K1 Ni1 P1 S4 (No. 136); DFT (PBEsol); volume of the unit cell (28 atoms) 729.9 Å³; volume per atom 26.07 Å³
Pd1 Se3 Sn1 (No. 12); rVV10; volume of the unit cell 545.8 Å³; number of atoms in the cell 20